Calculated properties

[r2SCAN] monoclinic Ag3F8 (#14), at 300 K: lattice thermal conductivity = 1.3 W/(m K), isotopically pure lattice thermal conductivity = 1.3 W/(m K), lattice thermal conductivity in 100 nm grains = 1.2 W/(m K), lattice thermal diffusivity = 0.51 mm²/s, isochoric heat capacity = 2.61 MJ/(m³ K), heat capacity weighted anharmonic linewidth percent of frequency = 4.2
[r2SCAN] A-site-ordered perovskite Mn4Cu3BiO12: mean spins with what they induce (Mn) = 2.49 μB
[SevenNet-0 (machine-learned potential)] tetragonal Sn5GaMg4 (#123): energy of formation = -0.08 eV/atom
[r2SCAN+U shifted to the HSE06 gap] monoclinic Sc3MnO7 (#4): theoretical onset above band gap = 0.07 eV, onset of direct absorption at 10 per μm = 1.90 eV, direct absorption at 589 nm = 16 per μm, efficiency of an ideal solar cell 0.5 μm thick by direct absorption = 25.9 %
[r2SCAN] La6AgAu3 (P21/m): mean Bader charge (La) = 1.18 e, mean Bader charge (Ag) = -1.66 e, mean Bader charge (Au) = -1.81 e
[r2SCAN] monoclinic GaInPtCa (#12): absorption of a small sphere in water (400 to 700 nm) = 18 μm²/μm³, absorption of a small sphere in water (700 to 1350 nm) = 6.1 μm²/μm³
[r2SCAN+rVV10 with HSE06 band edges] monoclinic Ac3Si2S8I (#15), point defect I_S, site 8f at 0.07 0.15 0.54: transition level above valence band (+1/-1) = 2.53 eV, transition level below conduction band (+1/-1) = 1.48 eV
[r2SCAN+rVV10] monoclinic InRb2P2S7 (#12): field gradient Vzz (Rb) = 1.01 ×10²¹ V/m², field gradient's asymmetry (Rb) = 0.45, quadrupole coupling size (Rb) = 3.25 MHz, highest NQR line (Rb) = 1.68 MHz, field gradient Vzz (In) = -8.19 ×10²¹ V/m², field gradient's asymmetry (In) = 0.21
[r2SCAN] tetragonal Ga2MgSc (#123): elastic constant (C11) = 145 GPa, elastic constant (C12) = 22.4 GPa, elastic constant (C13) = 45.6 GPa, elastic constant (C33) = 157 GPa, elastic constant (C44) = 63.6 GPa, elastic constant (C66) = 68.3 GPa
[r2SCAN] monoclinic GaRb3O3 (#12), at 300 K: frequency below which heat is carried in 100 nm grains (50%) = 43 cm-1, frequency below which heat is carried in 100 nm grains (90%) = 312 cm-1
[r2SCAN with HSE06 band edges] orthorhombic GaMg2SbN4 (#31), point defect V_N, site 2a at 0 0.34 0.13, in equilibrium with the phases into which the crystal would decompose (remark: further charges may be stable): formation energy with Fermi level at valence band top (charge +2) = -0.52 eV, formation energy with Fermi level at valence band top (charge +1) = -0.35 eV
[r2SCAN] monoclinic ZnIr5Ti6 (#12): colour CIELAB (L*) = 78, colour CIELAB (a*) = 2, colour CIELAB (b*) = 3, colour CIELAB (C*) = 4